Ti5Ni4Ir [P4/mmm]
functional: r2SCAN
unscreened Drude plasma energy: 3.79 eV
minimum unscreened ħω_p over polarizations: 1.30 eV
energy of the lowest-lying plasmon: 14.66 eV
percentage of solar radiation absorbed by an opaque slab: 44 %
daylight transmittance of a 10 nm film: 31 %
width of the energy range where the principal components of Re ε differ in sign: 0.00 eV